Calculated properties

At the r²SCAN level, Ga3MgY in I-4m2, No. 119 shows a DOS at EF of 0.48 per eV per atom.
At the r²SCAN+rVV10 level, AgScSe4Sn in Imma, No. 74 shows a DOS at EF of 0.019 per eV per atom.
At the r²SCAN level, MnPd5Zn2 in I4/mmm, No. 139 shows a DOS at EF of 0.20 per eV per atom.
At the r²SCAN level, SrCoGe2 in Cmcm shows a DOS at EF of 0.51 per eV per atom.
According to r²SCAN, HfZr3Co8 in R3m has a DOS at EF of 0.56 per eV per atom.
At the r²SCAN level, LaPdO3 in Pnma shows a DOS at EF of 0.33 per eV per atom.
At the r²SCAN level, InRh5Zr2 in Pbam, No. 55 shows a DOS at EF of 0.59 per eV per atom.
According to r²SCAN, Al5Au3Mg2 in Cmc2_1, No. 36 has a DOS at EF of 0.25 per eV per atom.
At the r²SCAN level, GaGe2La4 in I-42d, No. 122 shows a DOS at EF of 1.02 per eV per atom.
At the r²SCAN level, In8La3Ni3 in C2/m, No. 12 shows a DOS at EF of 0.52 per eV per atom.
According to r²SCAN, Ba3MgSr2 in Cmmm, No. 65 has a DOS at EF of 0.91 per eV per atom.
At the r²SCAN level, AgPb2IrO6 in R3 shows a DOS at EF of 0.22 per eV per atom.
According to r²SCAN, Hf2In2Rh3 in R-3m, No. 166 has a DOS at EF of 0.26 per eV per atom.
At the r²SCAN level, BiPd3 in Pmma, No. 51 shows a DOS at EF of 0.43 per eV per atom.
According to r²SCAN, Lu2Ni12P7 in P-6, No. 174 has a DOS at EF of 0.47 per eV per atom.
At the r²SCAN level, Sc3Pd4Al4 in Immm shows a DOS at EF of 0.71 per eV per atom.
At the r²SCAN level, In4Li5 in P-3m1, No. 164 shows a DOS at EF of 0.15 per eV per atom.
According to r²SCAN+rVV10, ClCrSm8Te13 in Cmc2_1, No. 36 has a DOS at EF of 0.049 per eV per atom.
According to r²SCAN, FePt12Rh3 in P4/mmm, No. 123 has a DOS at EF of 1.17 per eV per atom.
According to r²SCAN, Co7Sc2 in C2/m, No. 12 has a DOS at EF of 0.90 per eV per atom.
At the r²SCAN level, CaRhZn in Pnma shows a DOS at EF of 0.41 per eV per atom.
According to r²SCAN, Sr2Rh3PdSn4 in P-4m2 has a DOS at EF of 0.67 per eV per atom.
At the r²SCAN+rVV10 level, La2NiTe in R-3m, No. 166 shows a DOS at EF of 0.38 per eV per atom.
According to r²SCAN, Al3CuNi6 in P2_1/m, No. 11 has a DOS at EF of 0.52 per eV per atom.
According to r²SCAN, CuInMg in P-62m, No. 189 has a DOS at EF of 0.28 per eV per atom.
According to r²SCAN, TaCoRhPd in Pmmm has a DOS at EF of 0.36 per eV per atom.
According to r²SCAN, AuInMgPt in P4mm, No. 99 has a DOS at EF of 0.28 per eV per atom.
At the r²SCAN level, AuGa2Sc2 in P4/mbm, No. 127 shows a DOS at EF of 0.50 per eV per atom.
At the r²SCAN level, filled skutterudite Co4Sb12Sn shows a DOS at EF of 0.36 per eV per atom.
At the r²SCAN level, CaSi4Y in I-4m2, No. 119 shows a DOS at EF of 0.32 per eV per atom.
At the r²SCAN level, B10MnY2 in Pbam, No. 55 shows a DOS at EF of 0.18 per eV per atom.
At the r²SCAN+U+rVV10 level, AgBr6K2Ni in I4/m, No. 87 shows a DOS at EF of 0.095 per eV per atom.